{"formula": "monoclinic NaNd₂OsO₆ (010) surface", "sg": "P2₁/c, monoclinic", "case": "outermost layer O, subsurface O, from the bulk band edges", "xc": "r2SCAN", "remark": "4f levels left out", "conduction band minimum below the vacuum level [eV]": 3.59}
{"formula": "Bi2Si3O9", "sg": "P63/m", "case": "(0001) surface, ending in Bi over 3 O, from the bulk band edges", "xc": "r2SCAN", "conduction band minimum below the vacuum level [eV]": 0.48}
{"formula": "monoclinic SrMg₂Ga₂N₄ (010) surface", "sg": "Cm, monoclinic", "case": "outermost layer SrMg₂Ga₂N₄, subsurface SrMg₂Ga₂N₄, from the bulk band edges", "xc": "HSE06", "conduction band minimum below the vacuum level [eV]": 1.92}
{"formula": "Ca5Ga6O14", "sg": "Cmc21", "case": "(100) surface, ending in 2 O over CaGa, from the bulk band edges", "xc": "r2SCAN", "conduction band minimum below the vacuum level [eV]": 1.93}
{"formula": "half-Heusler YPdBi", "sg": "F-43m", "case": "(111) surface, ending in Bi over Pd, from the bulk band edges", "xc": "HSE06", "conduction band minimum below the vacuum level [eV]": 4.39}
{"formula": "monoclinic BaTi₂O₅ (100) surface", "sg": "C2, monoclinic", "case": "outermost layer O, subsurface TiO, from the bulk band edges", "xc": "HSE06", "conduction band minimum below the vacuum level [eV]": 3.16}
{"formula": "Ba2MgAl2As4", "sg": "C2/m", "case": "(010) surface, 8.1 Å film", "xc": "HSE06", "conduction band minimum below the vacuum level [eV]": 2.95}
{"formula": "monoclinic Na₂ZnB₆O₁₁ (100) surface", "sg": "C2/c, monoclinic", "case": "outermost layer a half-occupied layer of ZnO, subsurface O, from the bulk band edges", "xc": "r2SCAN", "conduction band minimum below the vacuum level [eV]": 1.78}
{"formula": "HfMo₂O₈", "case": "neutral Mo vacancy defect (Vac(Mo)) in a sheet, 33-atom supercell", "xc": "TASK", "remark": "doubtful", "conduction band minimum below the vacuum level [eV]": 6.96}
{"formula": "MgGaAs", "sg": "C2", "case": "(100) surface, 7.4 Å film", "xc": "HSE06", "conduction band minimum below the vacuum level [eV]": 4.11}
{"formula": "monoclinic Si (001) surface", "sg": "C2/m, monoclinic", "case": "film thickness: 12.5 Å, termination: H", "xc": "rVV10", "conduction band minimum below the vacuum level [eV]": 3.84}
{"formula": "monoclinic VB₂O₄ (100) surface", "sg": "C2/c, monoclinic", "case": "outermost layer B, subsurface O, from the bulk band edges", "xc": "HSE06", "conduction band minimum below the vacuum level [eV]": 0.50}
{"formula": "orthorhombic MgB₄ (101) surface", "sg": "Pnma, orthorhombic", "case": "outermost layer 2 B, subsurface B, from the bulk band edges", "xc": "r2SCAN", "conduction band minimum below the vacuum level [eV]": 3.13}
{"formula": "Mg4Te3S", "sg": "Pmn21", "case": "(100) surface, ending in Mg over 2 Te, from the bulk band edges", "xc": "HSE06", "conduction band minimum below the vacuum level [eV]": 3.19}
{"formula": "monoclinic FeSbO₂F₂ (110) surface", "sg": "C2/c, monoclinic", "case": "outermost layer a half-occupied layer of F, subsurface a half-occupied layer of Fe, F, a half-occupied layer of F and SbO, from the bulk band edges", "xc": "HSE06", "conduction band minimum below the vacuum level [eV]": 5.20}
{"formula": "Rb2PdSSe", "sg": "Imm2", "case": "(100) surface, 3.7 Å film", "xc": "PBEsol", "conduction band minimum below the vacuum level [eV]": 3.34}
{"formula": "ZnTa2N4", "sg": "Fd-3m", "case": "(111) surface, ending in half a plane of Ta over Zn, from the bulk band edges", "xc": "r2SCAN", "conduction band minimum below the vacuum level [eV]": 2.89}
{"formula": "tetragonal In₃AlSb₄ (110) surface", "sg": "I-42m, tetragonal", "case": "outermost layer InAlSb₂, subsurface Sb, from the bulk band edges", "xc": "r2SCAN+rVV10", "conduction band minimum below the vacuum level [eV]": 4.25}
{"formula": "GaVO3", "sg": "P63/mmc", "case": "(0001) surface, ending in half a plane of GaO over O, from the bulk band edges", "xc": "r2SCAN+U", "conduction band minimum below the vacuum level [eV]": 4.18}
{"formula": "monoclinic Ti₂Te₃ (001) surface", "sg": "C2/m, monoclinic", "case": "slab thickness = 17.3 Å", "xc": "MS-B86bl", "conduction band minimum below the vacuum level [eV]": 4.17}
{"formula": "β′-MoO₃ (001) surface", "sg": "P2₁/c, monoclinic", "case": "outermost layer a half-occupied layer of O, subsurface Mo₂O₃, O, O, Mo₂O₃ and 4 O, from the bulk band edges", "xc": "r2SCAN", "conduction band minimum below the vacuum level [eV]": 6.23, "measured": "MoO3 (Pnma): surface electron affinity 6.4 eV"}
{"formula": "wurtzite ZnTe (11-20) surface", "sg": "P6₃mc, hexagonal", "case": "outermost layer ZnTe, subsurface ZnTe, from the bulk band edges", "xc": "HSE06", "conduction band minimum below the vacuum level [eV]": 3.18, "measured": "ZnTe (cubic, F-43m): surface electron affinity 3.53 eV (298 K)"}
{"formula": "tetragonal Cu₂InAlS₄ (101) surface", "sg": "I-4, tetragonal", "case": "outermost layer S, subsurface In, S and Al, from the bulk band edges", "xc": "HSE06", "conduction band minimum below the vacuum level [eV]": 4.04}
{"formula": "tetragonal HfTi₂Pt₄Sb₄ (101) surface", "sg": "I-42m, tetragonal", "case": "outermost layer Pt, subsurface Sb, from the bulk band edges", "xc": "r2SCAN", "conduction band minimum below the vacuum level [eV]": 3.76}
{"formula": "monoclinic LaMoO₄ (110) surface", "sg": "C2/c, monoclinic", "case": "outermost layer La, subsurface O, from the bulk band edges", "xc": "HSE06", "conduction band minimum below the vacuum level [eV]": 1.64}
{"formula": "trigonal SrIrTeO₆ (10-10) surface", "sg": "P312, trigonal", "case": "outermost layer Te, subsurface 2 O, from the bulk band edges", "xc": "r2SCAN", "conduction band minimum below the vacuum level [eV]": 4.67}
{"formula": "monoclinic Re₃S₄Br (001) surface", "sg": "P2₁/c, monoclinic", "case": "outermost layer S, subsurface ReS₂, from the bulk band edges", "xc": "HSE06", "conduction band minimum below the vacuum level [eV]": 3.99}
{"formula": "Cu2MgGeSe4", "sg": "I-42m", "case": "(101) surface, ending in half a plane of Mg over Se, from the bulk band edges", "xc": "HSE06", "conduction band minimum below the vacuum level [eV]": 4.58}
{"formula": "trigonal SrBi₂O₆ (0001) surface", "sg": "P-31m, trigonal", "case": "outermost layer a half-occupied layer of Sr, subsurface 3 O, from the bulk band edges", "xc": "HSE06", "conduction band minimum below the vacuum level [eV]": 3.82}
{"formula": "monoclinic Ba₃Si₂As₄ (11-1) surface", "sg": "C2/c, monoclinic", "case": "outermost layer Ba, subsurface As, from the bulk band edges", "xc": "r2SCAN+rVV10", "conduction band minimum below the vacuum level [eV]": 1.47}
{"formula": "triclinic Ba(AsF₆)₂ (001) surface", "sg": "P1, triclinic", "case": "outermost layer F, subsurface F and F, from the bulk band edges", "xc": "r2SCAN+rVV10", "conduction band minimum below the vacuum level [eV]": 4.83}
{"formula": "monoclinic W₃MoS₈", "sg": "Pm, monoclinic", "case": "2D sheet, layer count 1", "xc": "HSE06+D3(BJ)", "conduction band minimum below the vacuum level [eV]": 3.90}